DFT results

## Ti2MnFe in P4/mmm, tetragonal
MACE-MPA-0 (machine-learned potential) results
cell volume V: 52.07 Å³
number of atoms in the cell: 4
volume per atom: 13.02 Å³